Calculations on rhombohedral SbP3 [No. 146] with HSE06 yield a cell volume V (hexagonal axes) of 271.8 Å³ and a number of atoms in the cell of 12.

With EAM (force field), we obtain for cubic Mo3Al [No. 225] a cell volume V of 260.1 Å³, a number of formula units Z of 4 and a volume per atom of 16.26 Å³.

With PBEsol, we obtain for SrPb2Zr3F18 [Immm] a cell volume V (48 atoms) of 1052 Å³.

With r2SCAN, we obtain for In2AlGaP2As2 [Fmm2] a cell volume V of 773.7 Å³, a number of formula units Z of 4 and a volume per atom of 24.18 Å³.

Calculations on monoclinic Tl5Cl3Br2 [No. 12] with PET-OMat-S (machine-learned potential) yield a cell volume V of 733.3 Å³, a number of formula units Z of 2 and a volume per atom of 36.67 Å³.

With PBE+D3, we obtain for cubic Pd3Pb [No. 221] a cell volume V (Z = 1) of 66.52 Å³.

With r2SCAN, we obtain for cubic SrCaCuH6 [No. 216] a cell volume V (Z = 4) of 380.2 Å³.

With PBEsol, we obtain for orthorhombic CuAgO2 [No. 53] a cell volume V of 98.52 Å³ and a number of formula units Z of 2.